DFT results

formula	space group	method	result
Hf₄TaFe₅	P4/mmm, No. 123	r2SCAN meta-GGA	dNN(Ta–Fe) 2.64 Å; dNN(Hf–Fe) 2.69 Å
Sc₃ZrGa₁₂	P4/mmm, No. 123	r2SCAN meta-GGA	smallest gallium–gallium separation d_min 2.86 Å; dNN(Sc–Ga) 2.86 Å; dNN(Zr–Ga) 2.88 Å
CaLaCu₂	Fm3̄m, No. 225	r2SCAN meta-GGA	dNN(Ca–Cu) 3.10 Å; dNN(La–Cu) 3.10 Å
MnCo₄Ga₅	P4/mmm, No. 123	r2SCAN meta-GGA	dNN(Co–Ga) 2.46 Å; dNN(Mn–Ga) 2.63 Å
C11H17N3O4S	P-1	r2SCAN+rVV10	dNN(H–O) 0.97 Å; dNN(H–N) 1.01 Å; dNN(C–H) 1.08 Å; dNN(C–N) 1.29 Å; dNN(C–O) 1.35 Å; smallest carbon–carbon separation d_min 1.39 Å
BaMg2Si2	P21/m	r2SCAN meta-GGA	smallest silicon–silicon separation d_min 2.62 Å; dNN(Mg–Si) 2.69 Å; dNN(Ba–Si) 3.37 Å
Ra2Ag5CmS6	C2/m	r2SCAN meta-GGA	dNN(Ag–S) 2.40 Å; closest curium–sulfur separation 2.82 Å; dNN(Ra–S) 3.26 Å
TaC₂H₆SeCl₅	Cmc2₁, No. 36	r2SCAN+rVV10	dNN(C–H) 1.09 Å; dNN(C–Se) 1.95 Å; dNN(Ta–Cl) 2.30 Å
Er₅Mo₂O₁₂	C2, No. 5	r2SCAN+U	dNN(Mo–O) 1.87 Å; dNN(Er–O) 2.18 Å
MgTaPt₂	P4/mmm, No. 123	r2SCAN meta-GGA	dNN(Mg–Pt) 2.78 Å; dNN(Ta–Pt) 2.80 Å
β-ZrI₂	-	r2SCAN+rVV10	dNN(Zr–I) 2.90 Å
Cu2SbF8	C2/m	r2SCAN meta-GGA	dNN(Sb–F) 1.89 Å; dNN(Cu–F) 1.96 Å
Y₄RhSn₈	Pmm2, No. 25	r2SCAN meta-GGA	dNN(Rh–Sn) 2.54 Å; smallest tin–tin separation d_min 2.92 Å; dNN(Y–Sn) 3.17 Å
MgHfZnGa	Pmmm, No. 47	r2SCAN meta-GGA	dNN(Hf–Ga) 2.84 Å; dNN(Mg–Zn) 2.84 Å
HgPdF₄	P2₁/c, No. 14	r2SCAN meta-GGA	dNN(Pd–F) 2.16 Å; dNN(Hg–F) 2.17 Å
Li2UTe3	C2/m	r2SCAN+rVV10	dNN(Li–Te) 2.98 Å; dNN(U–Te) 3.04 Å
Ba₂ZrTaO₆	Fm3̄m, No. 225	r2SCAN meta-GGA	dNN(Ta–O) 2.02 Å; dNN(Zr–O) 2.13 Å; dNN(Ba–O) 2.93 Å
Cr₂FeRh₉	P4/mmm, No. 123	r2SCAN meta-GGA	dNN(Cr–Rh) 2.67 Å; dNN(Fe–Rh) 2.67 Å; smallest rhodium–rhodium separation d_min 2.67 Å
Y₁₂Co₅Sn	Immm, No. 71	r2SCAN meta-GGA	smallest cobalt–cobalt separation d_min 2.16 Å; dNN(Y–Co) 2.75 Å; dNN(Y–Sn) 3.41 Å
Ba₅Nb₃O₃F₂₀	P6₃/m, No. 176	r2SCAN meta-GGA	dNN(Nb–O) 1.75 Å; smallest fluorine–fluorine separation d_min 1.96 Å; dNN(Nb–F) 1.99 Å; dNN(Ba–F) 2.61 Å
Ce₄CS₃	P2/c, No. 13	r2SCAN meta-GGA	dNN(Ce–C) 2.63 Å; dNN(Ce–S) 2.84 Å
Zn₃(TeO₃)₂Cl₂	C2/m, No. 12	r2SCAN+rVV10	dNN(Te–O) 1.85 Å; dNN(Zn–O) 1.99 Å; dNN(Zn–Cl) 2.38 Å
MnPdP	P4/nmm, No. 129	r2SCAN meta-GGA	dNN(Mn–P) 2.29 Å; dNN(Pd–P) 2.33 Å
Rb₂Np₃HfO₁₂	R3̄m, No. 166	r2SCAN meta-GGA	dNN(Np–O) 1.98 Å; dNN(Hf–O) 2.07 Å; dNN(Rb–O) 3.36 Å